First-principles data

crystal  space group  method  result
C3H9Al3NO14P3  Cc, monoclinic  r2SCAN+rVV10  electron mass (at 6° from [101]) 8.5 m_e; electron mass (along b) 19 m_e; electron mass (at 17° from [10−1]) 31 m_e
ZnHgSeS  R3m, rhombohedral  r2SCAN+rVV10  electron mass (in the ab plane) 0.081 m_e; electron mass (along c) 0.082 m_e
TaMnO5  Pnma, orthorhombic  r2SCAN+U  electron mass (along a) 0.92 m_e; electron mass (along c) 11 m_e; electron mass (along b) 12 m_e
Pu2LiCsF8  P2/m, monoclinic  r²SCAN  electron mass (along c) 16 m_e
USb2O6  C2/m, monoclinic  r2SCAN+rVV10  electron mass (along b) 5.4 m_e
MoUMg2O6  R3, rhombohedral  r2SCAN+U  electron mass (in the ab plane) 4.5 m_e; electron mass (along c) 3.7 m_e
Nb2Ba5O10  Cmc21, orthorhombic  r²SCAN  electron mass (along c) 0.95 m_e; electron mass (along a) 1.0 m_e; electron mass (along b) 2.2 m_e
Bi3LiS5  C2/m, monoclinic  r²SCAN  electron mass (along b) 0.14 m_e; electron mass (along a) 0.56 m_e; electron mass (normal to the ab plane) 8.2 m_e
MgN3H13B2  P21/c, monoclinic  r2SCAN+rVV10  electron mass (at 16° from the normal to the ab plane) 0.82 m_e; electron mass (along b) 1.6 m_e; electron mass (at 16° from a) 4.5 m_e
double perovskite NdSr2SbO6  -  r²SCAN  electron mass (at 4° from the normal to the ab plane) 0.53 m_e; electron mass (along b) 0.58 m_e; electron mass (at 4° from a) 0.65 m_e
Sn2SeBrCl  P2/c, monoclinic  r2SCAN+rVV10  electron mass (at 3° from [101]) 0.24 m_e; electron mass (along b) 0.37 m_e; electron mass (at 3° from [10−1]) 0.54 m_e
PaPr2Cs2S6  C2/m, monoclinic  r2SCAN+rVV10  electron mass (at 16° from [101]) 0.86 m_e; electron mass (along b) 1.1 m_e; electron mass (at 6° from [10−1]) 1.6 m_e